cupromolybdite (Cu3Mo2O9), (101) surface plane by DFT-r2SCAN => valence band maximum below the vacuum level 6.68 eV
Sr8Au2Zn (#12) by DFT-r2SCAN => net spin moment 0.02 Bohr magnetons per atom
Li2AcBS4 (#121) by DFT-r2SCAN => energy separation between the two highest valence bands 0.68 eV
HgIn2Se3 (#51) by r2SCAN+rVV10 => crystal density 5.93 g/cm^3, ΔE vs. competing phases 147 meV/atom, energy of cohesion 2.76 eV/atom
MgMn2O4 (#74) by r2SCAN+U => net spin moment 0.00 Bohr magnetons per atom; vs experimental value: MgMn2O4 (phase not stated): saturation moment per atom 0.029 μB (4.2 K, approximate)
glassy In2O3–SnO2–Al2O3 (71.2 mol% In2O3, 19.8 mol% SnO2, 9 mol% Al2O3) by DFT-r2SCAN (remark: a learned potential made the glass) => total dielectric constant (electronic + ionic) 15.192
glassy (ZnO)0.743(In2O3)0.12(Ga2O3)0.078(SnO2)0.06 by r2SCAN+rVV10 (remark: a learned potential made the glass) => phonon heat capacity C_v(500 K) in the harmonic approximation 0.514 J g⁻¹ K⁻¹, phonon heat capacity C_v(600 K) in the harmonic approximation 0.528 J g⁻¹ K⁻¹
K3Pb2PaO6 (#164) by DFT-r2SCAN => in-plane (ab) hole effective mass 2.3 m_0, hole effective mass along c 1.5 m_0
Gd4IrCd (#216) by DFT-r2SCAN => net spin moment 0.62 Bohr magnetons per atom
ZrGeSe3S (#36) by HSE06 with spin–orbit coupling => 600 K intrinsic carrier concentration 3.8e+14 cm⁻³, 900 K intrinsic carrier concentration 4.4e+16 cm⁻³
C10H5F3N4S (#2) by r2SCAN+rVV10 => elastic modulus c24 -1.2 GPa, elastic modulus c25 1.2 GPa, elastic modulus c26 2.4 GPa, elastic modulus c34 0.9 GPa, elastic modulus c35 2.9 GPa, elastic modulus c36 -2.3 GPa
Hg3USe2Cl6 (#12) by r2SCAN+rVV10 => net spin moment 0.17 Bohr magnetons per atom
InSn3 (#139) by DFT-r2SCAN => unscreened plasma energy of the conduction electrons 10.17 eV, smallest principal Drude plasma energy ħω_p 10.05 eV, energy of the lowest-lying plasmon 12.72 eV, −ε_1/ε_2 at 633 nm 1.0, solar absorptance of an opaque sample 13 %, luminous transmittance T_lum for a 10 nm thin film 9 %
Ba6PtAg (#163) by DFT-r2SCAN => heat of formation -0.34 eV/atom
C12H22Au2Cl6F4P2 (#12) by r2SCAN+rVV10 => E_hull 184 meV/atom, energy of cohesion 3.93 eV/atom, crystal density 2.61 g/cm^3, formation enthalpy with spin-orbit coupling -0.385 eV/atom
monoclinic InTaO4(010) on cubic C(100) by r2SCAN+rVV10 => work of interfacial separation 2.63 J m-2, shortest interatomic distance across the interface 1.42 angstrom, interfacial dipole energy -1.48 eV